DFT results

HSE06 run on Cu3Rh4Ge2 (P-3m1) finished: N(E) within ~0.2 eV of E_F = 0.535 states/eV per atom
LDA run on Y2Pt2Sn (100) (P4/mbm), 3.8 Å film (remark: doubtful) finished: N(E) within ~0.2 eV of E_F = 0.575 states/eV per atom
HSE06 run on Rh4Pt (001) (I4/m), 7.6 Å film finished: N(E) within ~0.2 eV of E_F = 1.225 states/eV per atom
WC run on YPdP (P63/mmc), +3% biaxial strain in the (0001) plane (remark: doubtful: the average over energy may be far from the value at the Fermi level itself, and can even change the other way) finished: N(E) within ~0.2 eV of E_F = 0.368 states/eV per atom
PBEsol run on WAs2 (Cmc21), -1.5% uniaxial strain along [001] finished: N(E) within ~0.2 eV of E_F = 0.213 states/eV per atom, E_strain = 2.436 meV per atom, stress along the uniaxial loading direction (positive for tension) = -3.106 GPa
vdW-DF3-opt1 run on W2N3 (P63/mmc) finished: N(E) within ~0.2 eV of E_F = 0.402 states/eV per atom
r2SCAN run on TiNb3C2P2 (P3m1) finished: N(E) within ~0.2 eV of E_F = 0.269 states/eV per atom
optB88-vdW run on VIr2Rh (P4/mmm), +1% biaxial strain in the (110) plane finished: N(E) within ~0.2 eV of E_F = 0.588 states/eV per atom, avg. Fermi velocity v_F = 4.719 10⁵ m/s, E_strain = 5.567 meV per atom, ⟨σ_∥⟩ (tension positive) = 6.236 GPa
r2SCAN+SOC run on Cu3Se2 (R32), at 12 GPa finished: N(E) within ~0.2 eV of E_F = 0.757 states/eV per atom
HSE06 run on TiNi5Cu2 (I4/mmm) finished: N(E) within ~0.2 eV of E_F = 0.232 states/eV per atom
HSE06 run on A15 V3Ga, -3% biaxial strain in the (001) plane finished: N(E) within ~0.2 eV of E_F = 0.665 states/eV per atom, E_strain = -5.426 meV per atom, ⟨σ_∥⟩ (tension positive) = -4.643 GPa
HISS run on tetragonal YC2 (I4/mmm), -2% uniaxial strain along [110] finished: N(E) within ~0.2 eV of E_F = 0.214 states/eV per atom, avg. Fermi velocity v_F = 10.78 10⁵ m/s, E_strain = 3.926 meV per atom, stress along the uniaxial loading direction (positive for tension) = -4.637 GPa